Cd2Zn4Se3S3 (No. 1) by M06-SX -> calculated smallest direct gap 2.446 eV
K2CeNp2S6 (C2/m) by r2SCAN+rVV10 -> 3p orbital population per K atom (occupied states) 6.0, DOS-weighted average of E − E_VBM over occupied K 3p states -14.03 eV, 5d orbital population per Ce atom (occupied states) 2.0, 4f orbital population per Ce atom (occupied states) 1.1, DOS-weighted average of E − E_VBM over occupied Ce 4f states -0.90 eV, 6d orbital population per Np atom (occupied states) 2.0
FePd5Ga2 (No. 55) by r2SCAN+SOC -> spin part of the magnetisation 0.39 T
MgV4O10 (No. 2) by r2SCAN+U with independent particles and r2SCAN+U's gap, where absorption reaches 1 per μm (remark: by direct transitions alone, 0.38 eV above the indirect gap) -> photon energy at which the absorption coefficient reaches 1 μm⁻¹ 1.53 eV
K3CaHP2O8 (No. 12), holes by HSE06+SOC -> Seebeck coefficient S at T = 600 K and doping concentration 1e+18 cm⁻³ 781 μV/K, Seebeck coefficient S at T = 600 K and doping concentration 1e+19 cm⁻³ 582 μV/K, Seebeck coefficient S at T = 600 K and doping concentration 1e+20 cm⁻³ 386 μV/K, Seebeck coefficient S at T = 600 K and doping concentration 1e+21 cm⁻³ 201 μV/K
Ca5Al3 (No. 140) by r2SCAN -> shear modulus of elasticity 18.1 GPa, modulus of elasticity 45.3 GPa, Poisson's ratio 0.25, ρ_calc 1.87 g/cm3, bulk modulus under hydrostatic loading 30.3 GPa, universal elastic anisotropy index 1.1
a-ZrO2 covered by AuSb by r2SCAN with HSE06 band edges (remark: a learned potential made the glass; doubtful) -> hole injection barrier 3.226 eV
CaY2MgO (No. 123) by r2SCAN -> resistivity–mean free path product along the worst axis 78.6 ×10⁻¹⁶ Ω m²